{"formula": "SrCaSi (strontium calcium silicide)", "sg": "Pnma", "xc": "DFT-r2SCAN", "unit cell volume [Å³]": 362.9, "number of formula units Z": 4}
{"formula": "Ag₂ZnSnTe₂Se₂", "sg": "C2", "xc": "r2SCAN+rVV10", "unit cell volume [Å³]": 457.4, "number of atoms in the cell": 16}
{"formula": "Zr₂BCl₂", "sg": "R-3m", "xc": "r2SCAN+rVV10", "unit cell volume (hexagonal axes) [Å³]": 287.9, "number of formula units Z": 3}
{"formula": "Cs₂CdCl₂Br₂", "sg": "I4/mmm", "xc": "WC", "unit cell volume (Z = 2) [Å³]": 492.2}
{"formula": "antifluorite dirubidium telluride", "xc": "PBE+D2", "unit cell volume [Å³]": 601.9, "number of atoms in the cell": 12}
{"formula": "C5F2BrI2N", "sg": "P21/c", "xc": "DFT (LDA)", "unit cell volume (44 atoms) [Å³]": 806.1, "volume per atom [Å³]": 18.32}
{"formula": "intermetallic ScCo₂", "sg": "Fd-3m", "xc": "DFT-r2SCAN", "unit cell volume [Å³]": 328.1, "number of atoms in the cell": 24}
{"formula": "Co2C", "sg": "Pnnm", "xc": "PET-OMat-S (machine-learned potential)", "unit cell volume (Z = 2) [Å³]": 54.79, "volume per atom [Å³]": 9.131}